We ran r2SCAN+rVV10 on triclinic GaS2(10-1) [P-1] (terminated by S over Ga, from the bulk band edges) and found that its E_vac − E_CBM is 4.6 eV.